[DFT-r2SCAN] Hf5Si3 (No. 193): resistivity ρa at T = 300 K = 49 uOhm cm, electrical resistivity along the c axis at 300 K = 24 uOhm cm
[DFT-r2SCAN] Nb7Ru (I4/mmm): resistivity ρa at T = 300 K = 11 uOhm cm, electrical resistivity along the c axis at 300 K = 18 uOhm cm
[DFT-r2SCAN] RuO3 (P6322): resistivity ρa at T = 300 K = 58 uOhm cm, electrical resistivity along the c axis at 300 K = 23 uOhm cm
[DFT-r2SCAN] In2Ir3Ti2 (No. 166): resistivity ρa at T = 300 K = 22 uOhm cm, electrical resistivity along the c axis at 300 K = 16 uOhm cm
[PBEsol+SOC] IrMg3 (No. 185): resistivity ρa at T = 300 K = 14 uOhm cm, electrical resistivity along the c axis at 300 K = 16 uOhm cm
[DFT-r2SCAN] WC-type MoP: resistivity ρa at T = 300 K = 12 uOhm cm, electrical resistivity along the c axis at 300 K = 9.1 uOhm cm
[DFT-r2SCAN] RhGe4 (No. 152): resistivity ρa at T = 300 K = 180 uOhm cm, electrical resistivity along the c axis at 300 K = 73 uOhm cm
[PBEsol+SOC] In5IrLa (No. 123): resistivity ρa at T = 300 K = 14 uOhm cm, electrical resistivity along the c axis at 300 K = 22 uOhm cm